## ScCo in Pm-3m
r2SCAN results
unit cell volume: 30.90 Å³
number of atoms in the cell: 2

## Mg1 Mn1 S2 in #12
PET-OMat-S (machine-learned potential) results
unit cell volume: 142.5 Å³
number of formula units Z: 2

## Cl8 Mg1 Mn2 Pb1 in #10
r2SCAN+U+rVV10 results
cell volume V (12 atoms): 289.6 Å³
volume per atom: 24.13 Å³

## Ba4 O10 Zr3 in #139
PBEsol results
unit-cell volume (34 atoms): 524.3 Å³
volume per atom: 15.42 Å³

## Cd4 S3 Te1 in #31
r2SCAN+rVV10 results
cell volume V: 434.6 Å³
number of formula units Z: 2

## Fe1 Nb1 O6 Pb1 Sr1 in #216
r2SCAN results
remark: not the ground state; doubtful: two programs disagree under PBEsol
unit cell volume: 507.6 Å³
number of atoms in the cell: 40

## Ru4Cu in Immm
r2SCAN results
cell volume V: 132.8 Å³
number of atoms in the cell: 10
volume per atom: 13.28 Å³

## CaCu5-type GdCo5
r2SCAN results
volume of the unit cell (6 atoms): 83.16 Å³